First-principles data

We ran HSE06 with spin–orbit coupling on free holes in tetragonal SrTiO<sub>3</sub> and found that its (PF/τ)_max (300 K) is 33 ×10¹⁰ W/(m K² s), its (PF/τ)_max (600 K) is 69 ×10¹⁰ W/(m K² s) and its (PF/τ)_max (900 K) is 92 ×10¹⁰ W/(m K² s). We ran r2SCAN with spin–orbit coupling on conduction electrons in YGaTe<sub>3</sub> [Ama2, #40] (remark: The undoped crystal's own electrons and holes change the coefficient by 10 μV/K or more up to 10¹⁸ per cm³ at 600 K and up to 10¹⁹ at 900 K, and the second set's often at heavier doping and lower temperature too. Those values hang on the gap, and on giving electrons and holes the same relaxation time. r2SCAN usually makes a gap too narrow. HSE06 gives these bands a gap of 0.84 eV) and found that its (PF/τ)_max (300 K) is 6.4 ×10¹⁰ W/(m K² s), its (PF/τ)_max (600 K) is 19 ×10¹⁰ W/(m K² s) and its (PF/τ)_max (900 K) is 33 ×10¹⁰ W/(m K² s). We ran r2SCAN with spin–orbit coupling on holes in LuBiO4 [C2/c] (remark: The undoped crystal's own electrons and holes change the coefficient by 10 μV/K or more up to 10¹⁹ per cm³ at 900 K, and the second set's often at heavier doping and lower temperature too. Those values, of which some even have their sign reversed, hang on the gap, and on giving electrons and holes the same relaxation time. r2SCAN usually makes a gap too narrow. HSE06 gives these bands a gap of 2.07 eV) and found that its (PF/τ)_max (300 K) is 8.7 ×10¹⁰ W/(m K² s), its (PF/τ)_max (600 K) is 18 ×10¹⁰ W/(m K² s) and its (PF/τ)_max (900 K) is 24 ×10¹⁰ W/(m K² s). We ran HSE06 with spin–orbit coupling on free holes in TlInS<sub>2</sub>-III and found that its (PF/τ)_max (300 K) is 7.6 ×10¹⁰ W/(m K² s), its (PF/τ)_max (600 K) is 16 ×10¹⁰ W/(m K² s) and its (PF/τ)_max (900 K) is 25 ×10¹⁰ W/(m K² s). We ran HSE06 with spin–orbit coupling on free holes in SrZnSn [P6<sub>3</sub>/mmc, #194] and found that its (PF/τ)_max (300 K) is 2.1 ×10¹⁰ W/(m K² s), its (PF/τ)_max (600 K) is 7.4 ×10¹⁰ W/(m K² s) and its (PF/τ)_max (900 K) is 14 ×10¹⁰ W/(m K² s). When free holes in Ba<sub>4</sub>Zr<sub>3</sub>O<sub>10</sub> [I4/mmm, #139] is calculated with HSE06 with spin–orbit coupling, the (PF/τ)_max (300 K) is 18 ×10¹⁰ W/(m K² s), the (PF/τ)_max (600 K) is 30 ×10¹⁰ W/(m K² s) and the (PF/τ)_max (900 K) is 38 ×10¹⁰ W/(m K² s). When free holes in cubic pyrochlore Sc<sub>2</sub>Ge<sub>2</sub>O<sub>7</sub> is calculated with r2SCAN with spin–orbit coupling, the (PF/τ)_max (300 K) is 38 ×10¹⁰ W/(m K² s), the (PF/τ)_max (600 K) is 56 ×10¹⁰ W/(m K² s) and the (PF/τ)_max (900 K) is 60 ×10¹⁰ W/(m K² s). We ran r2SCAN with spin–orbit coupling on holes in LaVO4 [P4/nbm] and found that its (PF/τ)_max (300 K) is 29 ×10¹⁰ W/(m K² s), its (PF/τ)_max (600 K) is 47 ×10¹⁰ W/(m K² s) and its (PF/τ)_max (900 K) is 51 ×10¹⁰ W/(m K² s). We ran r2SCAN with spin–orbit coupling on conduction electrons in BaSrMgWO<sub>6</sub> [F-43m, #216] and found that its (PF/τ)_max (300 K) is 23 ×10¹⁰ W/(m K² s), its (PF/τ)_max (600 K) is 49 ×10¹⁰ W/(m K² s) and its (PF/τ)_max (900 K) is 57 ×10¹⁰ W/(m K² s). When conduction electrons in L-LiTa<sub>3</sub>O<sub>8</sub> is calculated with r2SCAN with spin–orbit coupling, the (PF/τ)_max (300 K) is 5.4 ×10¹⁰ W/(m K² s), the (PF/τ)_max (600 K) is 8.0 ×10¹⁰ W/(m K² s) and the (PF/τ)_max (900 K) is 9.0 ×10¹⁰ W/(m K² s). We ran r2SCAN with spin–orbit coupling on free holes in alpha-AgAlO<sub>2</sub> and found that its (PF/τ)_max (300 K) is 59 ×10¹⁰ W/(m K² s), its (PF/τ)_max (600 K) is 97 ×10¹⁰ W/(m K² s) and its (PF/τ)_max (900 K) is 120 ×10¹⁰ W/(m K² s). When free holes in ZnIn<sub>2</sub>SnAs<sub>4</sub> [I-42m, #121] is calculated with HSE06 with spin–orbit coupling, the (PF/τ)_max (300 K) is 7.4 ×10¹⁰ W/(m K² s), the (PF/τ)_max (600 K) is 27 ×10¹⁰ W/(m K² s) and the (PF/τ)_max (900 K) is 54 ×10¹⁰ W/(m K² s). When conduction electrons in chalcopyrite BeSiP<sub>2</sub> is calculated with HSE06 with spin–orbit coupling, the (PF/τ)_max (300 K) is 11 ×10¹⁰ W/(m K² s), the (PF/τ)_max (600 K) is 29 ×10¹⁰ W/(m K² s) and the (PF/τ)_max (900 K) is 57 ×10¹⁰ W/(m K² s). We ran r2SCAN with spin–orbit coupling on conduction electrons in Ta<sub>9</sub>VO<sub>25</sub> [I-4, #82] and found that its (PF/τ)_max (300 K) is 4.9 ×10¹⁰ W/(m K² s), its (PF/τ)_max (600 K) is 6.4 ×10¹⁰ W/(m K² s) and its (PF/τ)_max (900 K) is 7.6 ×10¹⁰ W/(m K² s). When conduction electrons in Ga<sub>4</sub>SiO<sub>8</sub> [C2/m, #12] is calculated with r2SCAN with spin–orbit coupling, the (PF/τ)_max (300 K) is 2.3 ×10¹⁰ W/(m K² s), the (PF/τ)_max (600 K) is 6.5 ×10¹⁰ W/(m K² s) and the (PF/τ)_max (900 K) is 12 ×10¹⁰ W/(m K² s). We ran r2SCAN with spin–orbit coupling on electrons in Sr2AlSiP [P21/m] (remark: The undoped crystal's own electrons and holes change the coefficient by 10 μV/K or more up to 10¹⁹ per cm³ at 600 K and up to 10²⁰ at 900 K, and the second set's often at heavier doping and lower temperature too. Those values, of which some even have their sign reversed, hang on the gap, and on giving electrons and holes the same relaxation time. r2SCAN usually makes a gap too narrow. HSE06 gives these bands a gap of 0.73 eV) and found that its (PF/τ)_max (300 K) is 15 ×10¹⁰ W/(m K² s), its (PF/τ)_max (600 K) is 32 ×10¹⁰ W/(m K² s) and its (PF/τ)_max (900 K) is 44 ×10¹⁰ W/(m K² s). We ran r2SCAN with spin–orbit coupling on free holes in CaGaB<sub>3</sub>O<sub>7</sub> [Cmme, #67] and found that its (PF/τ)_max (300 K) is 16 ×10¹⁰ W/(m K² s), its (PF/τ)_max (600 K) is 28 ×10¹⁰ W/(m K² s) and its (PF/τ)_max (900 K) is 33 ×10¹⁰ W/(m K² s). When conduction electrons in IrBiAs [P2<sub>1</sub>/c, #14] is calculated with HSE06 with spin–orbit coupling, the (PF/τ)_max (300 K) is 7.4 ×10¹⁰ W/(m K² s), the (PF/τ)_max (600 K) is 23 ×10¹⁰ W/(m K² s) and the (PF/τ)_max (900 K) is 42 ×10¹⁰ W/(m K² s). We ran r2SCAN with spin–orbit coupling on holes in SnGe(PO4)2 [C2/m] and found that its (PF/τ)_max (300 K) is 17 ×10¹⁰ W/(m K² s), its (PF/τ)_max (600 K) is 30 ×10¹⁰ W/(m K² s) and its (PF/τ)_max (900 K) is 34 ×10¹⁰ W/(m K² s). We ran r2SCAN with spin–orbit coupling on holes in La2Ag2O2TeSe [P4mm] and found that its peak τ-scaled power factor σS²/τ at 300 K under the constraint abs(S) ≥ 100 μV K⁻¹ is 4.0 ×10¹⁰ W/(m K² s) and its peak τ-scaled power factor σS²/τ at 600 K under the constraint abs(S) ≥ 100 μV K⁻¹ is 19 ×10¹⁰ W/(m K² s). When free holes in Ca<sub>2</sub>MgWN<sub>4</sub> [Pmn2<sub>1</sub>, #31] is calculated with HSE06 with spin–orbit coupling, the (PF/τ)_max (300 K) is 7.5 ×10¹⁰ W/(m K² s), the (PF/τ)_max (600 K) is 16 ×10¹⁰ W/(m K² s) and the (PF/τ)_max (900 K) is 20 ×10¹⁰ W/(m K² s). When conduction electrons in Ca<sub>5</sub>MgSe<sub>6</sub> [C2/m, #12] is calculated with r2SCAN with spin–orbit coupling, the (PF/τ)_max (300 K) is 11 ×10¹⁰ W/(m K² s), the (PF/τ)_max (600 K) is 29 ×10¹⁰ W/(m K² s) and the (PF/τ)_max (900 K) is 49 ×10¹⁰ W/(m K² s). When conduction electrons in CaAs<sub>2</sub>O<sub>6</sub> [P-31m, #162] is calculated with HSE06 with spin–orbit coupling, the (PF/τ)_max (300 K) is 2.8 ×10¹⁰ W/(m K² s), the (PF/τ)_max (600 K) is 7.8 ×10¹⁰ W/(m K² s) and the (PF/τ)_max (900 K) is 14 ×10¹⁰ W/(m K² s). When holes in Ba6SnNb4O18 [R-3m] is calculated with r2SCAN with spin–orbit coupling, the (PF/τ)_max (300 K) is 16 ×10¹⁰ W/(m K² s), the (PF/τ)_max (600 K) is 21 ×10¹⁰ W/(m K² s) and the (PF/τ)_max (900 K) is 22 ×10¹⁰ W/(m K² s).